First-principles data

Within DFT (PBEsol), Al2ZnPt5 (Cmmm) is found to have a density of states within about 0.4 eV of the Fermi level of 0.204 states/eV per atom.
Within DFT (PBEsol), a neutral Ga-on-P antisite (site 2 of 3) in Ga4P3Sb (R3m) (32-atom cell) is found to have a computed gap between filled and empty levels of 0.000 eV.
Within DFT (r2SCAN), Zn5La6Sb (Cmmm) is found to have an interband ε2 (3 eV) of 11 and an interband ε2 (5 eV) of 5.5.
Within DFT (r2SCAN), the Pd2Ca2Ge(101) surface (Fdd2) is found to have a surface energy of 1.01 J/m2.
Within r²SCAN with HSE06 band edges, interstitial H in Y2S3 (Pnma) (in the growth that favours it most) is found to have a formation energy with Fermi level in mid gap of 0.77 eV.
Conduction electrons in Nb3CuO8 (P2_1/c) was studied in r²SCAN + SOC (remark: The undoped crystal's own electrons and holes change the coefficient by 10 μV/K or more up to 10¹⁸ per cm³ at 600 K and up to 10²⁰ at 900 K, and the second set's often at heavier doping and lower temperature too. Those values hang on the gap, and on giving electrons and holes the same relaxation time. r2SCAN usually makes a gap too narrow. HSE06 gives these bands a gap of 1.76 eV; The electrons are so heavy that they may hop rather than move in bands, which the calculation assumes), where its highest power factor over relaxation time (300 K) equals 5.9 ×10¹⁰ W/(m K² s), its highest power factor over relaxation time (600 K) equals 9.2 ×10¹⁰ W/(m K² s) and its highest power factor over relaxation time (900 K) equals 9.3 ×10¹⁰ W/(m K² s).
Within hybrid DFT (HSE06), Mn4MgO8 (Imm2) is found to have a sizes of the largest moments within atomic spheres (Mn) of 3.33 μB.
the Pb2MgS3(100) surface (Immm) (slab thickness = 7.9 Å) was studied in DFT-LDA, where its computed smallest direct gap equals 1.733 eV.